{"formula": "KZn4SnAs2", "sg": "R-3m", "case": "wavelength: 633, thickness: 10", "xc": "PBEsol", "chroma C*": 5, "share of sunlight that a flat surface absorbs [%]": 55, "transmittance of daylight through a film 10 nm thick [%]": 37, "width of the hyperbolic range of photon energy [eV]": 0.48, "contrast of the reflectance between polarisations at 633 nm [points]": 6}
{"formula": "Mg2Pb", "sg": "Fm-3m", "xc": "r2SCAN", "computed least direct gap [eV]": 0.66}